First-principles data

Mo5Al (C2/m) / DFT-r2SCAN / aluminum electric field gradient (V<sub>zz</sub>): -0.62 ×10²¹ V/m² / Al quadrupolar asymmetry parameter η<sub>Q</sub>: 0.66 / magnitude of the Al quadrupole coupling constant: 2.20 MHz / highest Al NQR frequency: 0.614 MHz
Ag(110)/1L-PtTe<sub>2</sub> junction / r2SCAN+rVV10 / rigid work of separation: 0.961 J/m2 / interlayer distance: 2.50 Å / contact work function: 4.18 eV / change in E<sub>vac</sub> after adding the 2D layer: 0.314 eV
Zn<sub>5</sub>CoZr (P4/mmm) / DFT-r2SCAN / G-modulus: 51.4 GPa / elastic modulus (E): 132 GPa / Poisson's coefficient ν: 0.28 / crystal density: 7.16 g/cm^3 / bulk modulus: 102 GPa / universal anisotropy index A^U: 1.3
KVH<sub>2</sub>P<sub>2</sub>O<sub>6</sub> (Cmc2<sub>1</sub>), Va<sub>V</sub> (q = 0) defect, V-rich / r2SCAN+U / change in net magnetisation: -5 μB